Calculated properties

Ca2Cu3AuGa4 (space group P-4m2) | r²SCAN | ωp: 5.90 eV | vF,rms: 7.79 ×10⁵ m/s | figure of merit ρ0λ: 11.4 ×10⁻¹⁶ Ω m² | lowest Drude plasma frequency: 4.41 eV | ħω_p (max): 6.51 eV | figure of merit ρλ along the optimal transport axis: 9.17 ×10⁻¹⁶ Ω m²